Y3InBi4 in Pm-3m, No. 221 was studied in r2SCAN, with independent particles, where its film's extinction coefficient k at 365 nm equals 2.30 and its film's refractive index n at 365 nm equals 2.45. Rh7B3 in P63mc was studied in r2SCAN, with independent particles, where its film's extinction coefficient k at 365 nm equals 2.71 and its film's refractive index n at 365 nm equals 2.14.